Simulation summary

We ran r2SCAN+U on the neutral point defect V_Sr in GaMoO6Sr2 (P21/c, no. 14) (Sr-rich conditions) and found that its change in total magnetic moment is -2 Bohr magnetons. When Li4ICl3 (Pmn21) is calculated with r2SCAN shifted to the HSE06 gap, the refractive index for 589 nm light polarised parallel to the a-axis is 1.68, the b-axis refractive index at 589 nm is 1.69 and the refractive index for 589 nm light polarised parallel to the c-axis is 1.70. When the point defect S_As in icosahedral boron arsenide (B6As) is calculated with r2SCAN with HSE06 band edges, the unpaired electron count at charge +1 is 0.00, the unpaired electron count at charge 0 is 1 and the unpaired electron count at charge -1 is 0.00. When silicon(IV) fluoride (I-43m, no. 217) is calculated with HSE06+BSE, the E_b (lowest direct exciton) is 3.757 eV, the lowest bright exciton energy is 8.061 eV and the BSE refractive index at 589 nm is 1.351. We ran r2SCAN on gallium(III) molybdate (Pbcn, no. 60) and found that its EFG tensor eigenvalue V_zz for Ga is 0.58 ×10²¹ V/m², its EFG asymmetry parameter η at the Ga site is 0.68, its unsigned quadrupole coupling constant (QCC) of Ga is 2.41 MHz and its frequency of the uppermost Ga NQR line is 1.29 MHz. When titanium monoantimonide in contact with Ga2AsSb(110) is calculated with r2SCAN, the interfacial energy σ is 0.58 J/m^2. When CuPd4Ti5 (Pmmm, no. 47) is calculated with r2SCAN, the d ln M/d ln V is 1.53 and the inverse volume compressibility is 155 GPa. We ran HSE06 on the point defect V_Si in La2O9SiTi2 (C2/m, no. 12) and found that its triple donor level (+3/+2) above E_v is 1.03 eV, its triple donor level (+3/+2) below E_c is 3.23 eV, its double donor level (+2/+1) above E_v is 1.53 eV, its double donor level (+2/+1) below E_c is 2.72 eV, its donor level (+1/0) above E_v is 1.74 eV and its donor level (+1/0) below E_c is 2.51 eV.